DFT results

r2SCAN gives copper scandium oxide (CuScO₂) (C2/m) a directionally averaged linear coefficient of thermal expansion (CTE) at 300 K of 2.865 10⁻⁶/K, an overall Grueneisen parameter (T = 300 K) of 0.482, a Cp at 300 K of 78.28 J/(mol K) and an absolute entropy at 298.15 K of 86.48 J/(mol K).
r2SCAN predicts that ZnPtSbO₆ (P3̄1c) has an isochoric molar heat capacity at 50 K of 27.0 J/(mol K), an isochoric molar heat capacity at 100 K of 67.5 J/(mol K), an isochoric molar heat capacity at 200 K of 130.5 J/(mol K), an isochoric molar heat capacity at 298 K of 167.4 J/(mol K), an isochoric molar heat capacity at 600 K of 207.0 J/(mol K) and an isochoric molar heat capacity at 1000 K of 217.8 J/(mol K).